Computed values

Q: What does r2SCAN+U give for Cr2PtO6 [Pnnm] (at 300 K)?
A: The frequency at which the normalised accumulated lattice thermal conductivity for 100 nm crystallites reaches 50% is 107 1/cm and the frequency at which the normalised accumulated lattice thermal conductivity for 100 nm crystallites reaches 90% is 255 1/cm.

Q: What does r2SCAN+U give for Sn2FeMgO6 [P1] (at 300 K)?
A: The frequency at which the normalised accumulated lattice thermal conductivity for 100 nm crystallites reaches 50% is 85 1/cm and the frequency at which the normalised accumulated lattice thermal conductivity for 100 nm crystallites reaches 90% is 224 1/cm.

Q: What does DFT-r2SCAN give for SnMgP2 [I-42d] (at 300 K)?
A: The frequency at which the normalised accumulated lattice thermal conductivity for 100 nm crystallites reaches 50% is 65 1/cm and the frequency at which the normalised accumulated lattice thermal conductivity for 100 nm crystallites reaches 90% is 164 1/cm.

Task: estimate the r2SCAN+rVV10 result for PtGeSe4 [C2/m] (at 600 K).
Answer: frequency at which the normalised accumulated lattice thermal conductivity for 100 nm crystallites reaches 50% 67 1/cm and frequency at which the normalised accumulated lattice thermal conductivity for 100 nm crystallites reaches 90% 127 1/cm

Q: What does r2SCAN+rVV10 give for CuLa2CsSe4 [Cmcm] (at 300 K)?
A: The frequency at which the normalised accumulated lattice thermal conductivity for 100 nm crystallites reaches 50% is 41 1/cm and the frequency at which the normalised accumulated lattice thermal conductivity for 100 nm crystallites reaches 90% is 100 1/cm.

Task: estimate the DFT-r2SCAN result for Al2CaSiN4 [Pmn21] (at 300 K).
Answer: frequency at which the normalised accumulated lattice thermal conductivity for 100 nm crystallites reaches 50% 149 1/cm and frequency at which the normalised accumulated lattice thermal conductivity for 100 nm crystallites reaches 90% 382 1/cm

Q: What does r2SCAN+U give for TiMnGeO6 [P42nm] (at 300 K)?
A: The frequency at which the normalised accumulated lattice thermal conductivity for 100 nm crystallites reaches 50% is 147 1/cm and the frequency at which the normalised accumulated lattice thermal conductivity for 100 nm crystallites reaches 90% is 323 1/cm.

Task: estimate the DFT-r2SCAN result for Sn2Ca5P6 [Pbam] (at 600 K).
Answer: frequency at which the normalised accumulated lattice thermal conductivity for 100 nm crystallites reaches 50% 58 1/cm and frequency at which the normalised accumulated lattice thermal conductivity for 100 nm crystallites reaches 90% 154 1/cm

Q: What does DFT-r2SCAN give for VSbO4 (vanadium antimonate) [I41md] (at 600 K)?
A: The frequency at which the normalised accumulated lattice thermal conductivity for 100 nm crystallites reaches 50% is 119 1/cm and the frequency at which the normalised accumulated lattice thermal conductivity for 100 nm crystallites reaches 90% is 295 1/cm.

Q: What does r2SCAN+rVV10 give for MnPtSe4 [C2/m] (at 600 K)?
A: The frequency at which the normalised accumulated lattice thermal conductivity for 100 nm crystallites reaches 50% is 62 1/cm and the frequency at which the normalised accumulated lattice thermal conductivity for 100 nm crystallites reaches 90% is 114 1/cm.

Q: What does DFT-r2SCAN give for CdMg2S3 [Fdd2] (at 300 K)?
A: The frequency at which the normalised accumulated lattice thermal conductivity for 100 nm crystallites reaches 50% is 47 1/cm and the frequency at which the normalised accumulated lattice thermal conductivity for 100 nm crystallites reaches 90% is 163 1/cm.

Q: What does r2SCAN+U give for TiYO3 [Cc] (at 300 K)?
A: The frequency at which the normalised accumulated lattice thermal conductivity for 100 nm crystallites reaches 50% is 78 1/cm and the frequency at which the normalised accumulated lattice thermal conductivity for 100 nm crystallites reaches 90% is 191 1/cm.

Task: estimate the DFT-r2SCAN result for defect chalcopyrite CdAl2S4 [I-4] (at 600 K).
Answer: frequency at which the normalised accumulated lattice thermal conductivity for 100 nm crystallites reaches 50% 49 1/cm and frequency at which the normalised accumulated lattice thermal conductivity for 100 nm crystallites reaches 90% 148 1/cm

Task: estimate the DFT-r2SCAN result for CaAlO(BO3) [Ccc2] (at 300 K).
Answer: frequency at which the normalised accumulated lattice thermal conductivity for 100 nm crystallites reaches 50% 75 1/cm and frequency at which the normalised accumulated lattice thermal conductivity for 100 nm crystallites reaches 90% 380 1/cm

Q: What does DFT-r2SCAN give for NbO(PO4) [P4/n] (at 600 K)?
A: The frequency at which the normalised accumulated lattice thermal conductivity for 100 nm crystallites reaches 50% is 126 1/cm and the frequency at which the normalised accumulated lattice thermal conductivity for 100 nm crystallites reaches 90% is 823 1/cm.

Q: What does r2SCAN+rVV10 give for wurtzite aluminum antimonide [P63mc] (at 600 K)?
A: The frequency at which the normalised accumulated lattice thermal conductivity for 100 nm crystallites reaches 50% is 72 1/cm and the frequency at which the normalised accumulated lattice thermal conductivity for 100 nm crystallites reaches 90% is 115 1/cm.